crystal & symmetry & case & functional & remark & result \\
\hline
CoMn$_3$ & I4/mmm, #139 & - & r2SCAN meta-GGA & - & volume 13.0 Å³/atom \\
CaBr$_2$·6H$_2$O & P321, #150 & - & r²SCAN+rVV10 & - & bulk over shear modulus 2.23; longitudinal sound speed 4.21 km/s; transverse sound speed 2.23 km/s; mean sound speed 2.50 km/s; Debye temperature 340 K; minimum lattice thermal conductivity 1.0 W/(m K) \\
CuGa3 & Immm & - & r2SCAN meta-GGA & - & mean Bader charge (Cu) -0.40 e; mean Bader charge (Ga) 0.13 e \\
Cu3Au-type Cu$_3$Pt & - & - & revTPSS & - & volume 12.3 Å³/atom \\
2D heterostructure HfSeS/MoSi$_2$N$_4$ & - & - & r²SCAN+rVV10 & - & binding energy 16.77 meV/Å²; spacing 3.319 Å; interface dipole 0.094 eV \\
In$_2$CuAgS$_4$ & I$\bar{4}$, #82 & - & HSE06 with spin–orbit coupling & - & undoped conductivity over relaxation time (900 K) 0.0030 ×10¹⁸ per Ω m s \\
yellow-phase cesium tin iodide & Pnma, #62 & - & r²SCAN+rVV10 & - & mean phonon frequency (Cs) 52 cm-1; mean phonon frequency (Sn) 78 cm-1; mean phonon frequency (I) 62 cm-1 \\
C2/m Ni$_3$Sn$_4$(100)/R$\bar{3}$m B$_{13}$C$_2$(01$\bar{1}$2) stack & - & - & r²SCAN+rVV10 & - & shortest distance across 1.97 Å \\
Al$_7$GeV$_7$BO$_{28}$ & P1, #1 & - & HSE06 hybrid DFT & the magnetic order is undecided & net magnetic moment 0.07 μB/atom \\
SnInPt & F$\bar{4}$3m, #216 & - & r2SCAN meta-GGA & - & permittivity at 633 nm (ε1) -1.1; permittivity at 633 nm (ε2) 12 \\
ZrCe$_2$Ca$_3$P$_6$ & C2/m, #12 & - & HSE06 hybrid DFT & - & calculated band gap 0.71 eV \\
PtBa$_8$O$_2$ & C2/m, #12 & - & r²SCAN+rVV10 & - & nearest neighbours (Ba–O) 2.42 Å; nearest neighbours (Ba–Pt) 3.09 Å \\
Sc3Co4Al & Pmmm & - & r2SCAN meta-GGA & - & field gradient Vzz (Al) 1.42 ×10²¹ V/m²; field gradient's asymmetry (Al) 0.51; quadrupole coupling size (Al) 5.03 MHz; highest NQR line (Al) 1.44 MHz \\
TcSrLi$_3$N$_3$ & R$\bar{3}$, #148 & - & r2SCAN meta-GGA & - & quadrupole coupling size (Sr) 47.7 MHz; highest NQR line (Sr) 7.95 MHz; field gradient Vzz (Tc) 3.35 ×10²¹ V/m²; field gradient's asymmetry (Tc) 0.00; quadrupole coupling size (Tc) 10.4 MHz; highest NQR line (Tc) 1.74 MHz \\
Bi$_6$GeSe$_{10}$ & R$\bar{3}$m, #166 & - & r²SCAN+rVV10 & - & nearest neighbours (Ge–Se) 2.84 Å; nearest neighbours (Bi–Se) 2.85 Å \\
InAg$_4$Sc & F$\bar{4}$3m, #216 & - & r2SCAN meta-GGA & - & states at the Fermi level 0.11 per eV per atom \\
La$_x$Y$_{1-x}$NbO$_4$ (x = 0.1) & C2/c, #15 & random solid solution & r2SCAN meta-GGA & - & mixing energy 3.9 meV/atom; interaction parameter 0.259 eV per shared site; density 5.57 g/cm³; volume above Vegard's law 0.0 % \\
GaZnAu$_2$Mg & P3m1, #156 & - & r2SCAN meta-GGA & - & colour CIELAB (L*) 79; colour CIELAB (a*) 3; colour CIELAB (b*) -5; colour CIELAB (C*) 5 \\
TaBa$_3$As$_3$O & Pnma, #62 & ruthenium-for-tantalum substitution (Ru$_{Ta}$) & r²SCAN+rVV10, against HSE06's band edges & - & defect's donor level, below the conduction-band bottom 0.99 eV; defect's acceptor level, above the valence-band top 1.02 eV; defect's deepest level, from the nearer band edge 0.64 eV; peak of the defect's emission 0.76 eV; defect's classical barrier to capture 0.60 eV \\
FeW$_2$V$_5$ & I4/mmm, #139 & - & r²SCAN with spin–orbit coupling & - & orbital moments (spins along c, W) -0.005 μB; orbital moments (spins along a, W) -0.003 μB; orbital moments (spins along a, Fe) 0.049 μB \\
orthorhombic copper germanate & - & - & r²SCAN+U+rVV10 & - & largest atomic moment 0.73 μB; magnetisation 0.00 T; lead of parallel spins over the best other order -14 meV per magnetic atom \\
InAuPd$_3$ & Cmcm, #63 & - & HSE06 hybrid DFT & - & calculated band gap 0.00 eV \\
Nb$_3$HfC$_4$ & Cmmm, #65 & - & r2SCAN meta-GGA & - & states at the Fermi level per eV per atom of its element (Hf 5d) 0.21; states at the Fermi level per eV per atom of its element (Nb 4d) 0.58; states at the Fermi level per eV per atom of its element (C 2p) 0.18 \\
C14 Be$_2$Fe & - & - & r2SCAN meta-GGA & - & rms displacement along one axis at 298 K (Fe) 0.055 Å; rms displacement along one axis at 298 K (Be) 0.071 Å \\
Sr3BiRhO6 & R-3c & - & r2SCAN meta-GGA & - & nearest neighbours (Rh–O) 2.08 Å; nearest neighbours (Bi–O) 2.38 Å; nearest neighbours (Sr–O) 2.58 Å \\
amorphous Ge$_{32}$Sb$_{33}$Te$_{35}$ & - & - & r²SCAN+rVV10 & a learned potential made the glass; this method failed its lab check; its conductivities tend to be low & Allen-Feldman thermal conductivity (600 K) 0.160 W/(m K) \\
Pb2MgUO6 & P21/c & - & r2SCAN meta-GGA & - & energy above hull 40 meV/atom; cohesive energy 5.40 eV/atom; density 9.09 g/cm³; formation energy with spin-orbit coupling -2.377 eV/atom \\
Cd$_4$K$_3$F$_{12}$ & Im$\bar{3}$, #204 & - & r2SCAN meta-GGA & - & absorption of a small sphere in water (400 to 700 nm) 1.4 μm²/μm³; absorption of a small sphere in water (700 to 1350 nm) 5.6 μm²/μm³ \\
Au$_2$Pd$_2$Ca$_3$Ge$_4$ & Immm, #71 & - & r2SCAN meta-GGA & - & states at the Fermi level per eV per atom of its element (Ca 3d) 0.41; states at the Fermi level per eV per atom of its element (Pd 4d) 0.39; states at the Fermi level per eV per atom of its element (Au 5d) 0.087; states at the Fermi level per eV per atom of its element (Ge 4s) 0.044; states at the Fermi level per eV per atom of its element (Ge 4p) 0.55 \\
LaAgCsBr$_5$ & C2/c, #15 & - & r²SCAN+rVV10 & - & field gradient Vzz (Cs) 5.72 ×10²¹ V/m²; field gradient's asymmetry (Cs) 0.75; quadrupole coupling size (Cs) 0.475 MHz; highest NQR line (Cs) 0.096 MHz; field gradient Vzz (Ag) -3.61 ×10²¹ V/m²; field gradient's asymmetry (Ag) 0.41 \\
Ni5CuZn3 & P-62m & - & r2SCAN meta-GGA & - & magnetisation 0.11 T; spin polarisation at Fermi level -35 % \\
C13H15N3O5 & P-1 & - & r²SCAN+rVV10 & - & mean Bader charge (C) 0.40 e; mean Bader charge (H) 0.34 e; mean Bader charge (O) -1.25 e; mean Bader charge (N) -1.33 e \\